When Pd5GeSb (P4/mmm) is calculated with DFT (r2SCAN), the abs. cross section per particle volume (small sphere in water, 400–700 nm) is 18 μm²/μm³ and the abs. cross section per particle volume (small sphere in water, 700–1350 nm) is 4.9 μm²/μm³.
We ran DFT (r2SCAN) on Sc3Au4Si2 (C2/m) and found that its abs. cross section per particle volume (small sphere in water, 400–700 nm) is 16 μm²/μm³ and its abs. cross section per particle volume (small sphere in water, 700–1350 nm) is 6.1 μm²/μm³.
When Pt4GaSb (P4/mmm) is calculated with DFT (r2SCAN), the abs. cross section per particle volume (small sphere in water, 400–700 nm) is 19 μm²/μm³ and the abs. cross section per particle volume (small sphere in water, 700–1350 nm) is 5.5 μm²/μm³.
When Er2Ni2In (P4/mbm) is calculated with DFT (r2SCAN), the abs. cross section per particle volume (small sphere in water, 400–700 nm) is 18 μm²/μm³ and the abs. cross section per particle volume (small sphere in water, 700–1350 nm) is 5.3 μm²/μm³.
We ran DFT (r2SCAN) on LaRhCuSn2 (P4/nmm) and found that its abs. cross section per particle volume (small sphere in water, 400–700 nm) is 17 μm²/μm³ and its abs. cross section per particle volume (small sphere in water, 700–1350 nm) is 5.9 μm²/μm³.
When Mg3ZrRh3 (Cmmm) is calculated with DFT (r2SCAN), the abs. cross section per particle volume (small sphere in water, 400–700 nm) is 17 μm²/μm³ and the abs. cross section per particle volume (small sphere in water, 700–1350 nm) is 6.3 μm²/μm³.
When BaInAl (C2/m) is calculated with DFT (r2SCAN), the abs. cross section per particle volume (small sphere in water, 400–700 nm) is 11 μm²/μm³ and the abs. cross section per particle volume (small sphere in water, 700–1350 nm) is 3.4 μm²/μm³.
When Y3Pt4In7 (C2/m) is calculated with DFT (r2SCAN), the abs. cross section per particle volume (small sphere in water, 400–700 nm) is 20 μm²/μm³ and the abs. cross section per particle volume (small sphere in water, 700–1350 nm) is 4.4 μm²/μm³.
When Y2AuIn (P4/mmm) is calculated with DFT (r2SCAN), the abs. cross section per particle volume (small sphere in water, 400–700 nm) is 17 μm²/μm³ and the abs. cross section per particle volume (small sphere in water, 700–1350 nm) is 5.9 μm²/μm³.
When CrRh3S4 (P-43m) is calculated with DFT (r2SCAN), the abs. cross section per particle volume (small sphere in water, 400–700 nm) is 17 μm²/μm³ and the abs. cross section per particle volume (small sphere in water, 700–1350 nm) is 5.7 μm²/μm³.
When Y8NiSe4S3 (R-3m) is calculated with DFT (r2SCAN), the abs. cross section per particle volume (small sphere in water, 400–700 nm) is 26 μm²/μm³ and the abs. cross section per particle volume (small sphere in water, 700–1350 nm) is 13 μm²/μm³.
We ran DFT (r2SCAN) on BaCu4As3 (P4/mmm) and found that its abs. cross section per particle volume (small sphere in water, 400–700 nm) is 24 μm²/μm³ and its abs. cross section per particle volume (small sphere in water, 700–1350 nm) is 9.5 μm²/μm³.
When Zr6Al7 (R-3m) is calculated with DFT (r2SCAN), the abs. cross section per particle volume (small sphere in water, 400–700 nm) is 14 μm²/μm³ and the abs. cross section per particle volume (small sphere in water, 700–1350 nm) is 3.8 μm²/μm³.
When Sc2Au2Al (P4/mbm) is calculated with DFT (r2SCAN), the abs. cross section per particle volume (small sphere in water, 400–700 nm) is 20 μm²/μm³ and the abs. cross section per particle volume (small sphere in water, 700–1350 nm) is 4.3 μm²/μm³.
We ran DFT (r2SCAN) on LaNi3Ga2 (P6/mmm) and found that its abs. cross section per particle volume (small sphere in water, 400–700 nm) is 19 μm²/μm³ and its abs. cross section per particle volume (small sphere in water, 700–1350 nm) is 4.9 μm²/μm³.
When Y3Mg2In4 (C2/m) is calculated with DFT (r2SCAN), the abs. cross section per particle volume (small sphere in water, 400–700 nm) is 14 μm²/μm³ and the abs. cross section per particle volume (small sphere in water, 700–1350 nm) is 6.2 μm²/μm³.